First-principles data

[rigid-ion Morse (force field)] TiSi3O8 in Cmmm: unit-cell volume (Z = 2) = 212.6 Å³
[PBE+D3(BJ)] GaSbSTe2 in R3m: unit-cell volume (hexagonal axes, 15 atoms) = 394.7 Å³, volume per atom = 26.31 Å³
[r²SCAN] PdCu8 in I4/mmm: unit-cell volume = 214.2 Å³, number of atoms in the cell = 18
[PBEsol+D3] Cs2SiCl5I in I4mm: unit-cell volume = 554.2 Å³, number of formula units Z = 2, volume per atom = 30.79 Å³